| Formula | Space group | Functional | Remark | Result |
|---|---|---|---|---|
| Li$_{4}$CoN$_{2}$ | Immm | r2SCAN meta-GGA | another spin order may be lower | M$_{tot}$ 3.00 μB per formula unit |
| Fe$_{3}$Co$_{3}$Pd$_{2}$Ni$_{4}$ | Cm | PW91 | another spin order may be lower | net moment 16.55 μB/formula unit |
| L12 trinickel silicide | - | r2SCAN meta-GGA | - | net magnetic moment 0.00 μB per formula unit |
| Hg3AsTeBr | P3 | r2SCAN+rVV10 | - | net magnetic moment 0.00 μB/formula unit |
| YNi6Si6 | P4/nbm | r2SCAN meta-GGA | - | net magnetic moment 0.00 μB/formula unit |
| CsSc17Hf8Se28S14 | C2/m | r2SCAN+rVV10 | - | total magnetic moment 0.00 μB per formula unit |
| Sc$_{3}$SbS$_{6}$ | R-3 | r2SCAN+rVV10 | - | total magnetic moment 0.00 μB per formula unit |
| MgMn3SeSTe2 | No. 6 | AM05+U+SOC | not the ground state | magnetic moment per formula unit 15.00 μB |